First-principles data

TiAl(101)/Pt-ended delafossite-type PtCoO<sub>2</sub>(0001) / r2SCAN+rVV10 (remark: this method failed its lab check) / ideal work of separation: 6.79 J m-2 / work of adhesion (lesser of the work of separation and twice the metal surface energy): 4.09 J m-2 / Young contact angle θ<sub>Y</sub>: 0 deg